PBEsol predicts that FeCoNi3 (Cm, #8) has a net magnetic moment of 6.14 μB/formula unit.
r2SCAN+rVV10 predicts that CaSnF6 (R-3, #148) has a net magnetic moment of 0.00 μB/formula unit.
r2SCAN predicts that ZnGaAl2Sb4 (I-42m, #121) has a net magnetic moment of 0.00 μB/formula unit.
r2SCAN predicts that RaPtP (P-6m2, #187) has a net magnetic moment of 0.00 μB/formula unit.
r2SCAN+U gives Sr2CuF6 (Cmce, #64) (remark: the magnetic order is undecided) a net magnetic moment of 1.00 μB/formula unit.
r2SCAN+rVV10 predicts that LiGdTe2 (R-3m) has a net magnetic moment of 0.00 μB/formula unit.
r2SCAN+U predicts that Sr3FeSi2O8 (Pmc21, #26) has a net magnetic moment of 0.00 μB/formula unit.
r2SCAN gives α-BiBO (C2, #5) a net magnetic moment of 0.00 μB/formula unit.
r2SCAN predicts that SrV6O16 (Amm2, #38) has a net magnetic moment of 0.00 μB/formula unit.
rVV10 gives WMoBi2Cl2 (P-6m2) (remark: another spin order may be lower) a net magnetic moment of 0.93 μB/formula unit.
r2SCAN gives LiVN2 (I-42d) a net magnetic moment of 0.00 μB/formula unit.
PBEsol predicts that titanium(III) oxyfluoride (TiOF) (R-3m, #166) (remark: another spin order may be lower) has a net magnetic moment of 1.00 μB/formula unit.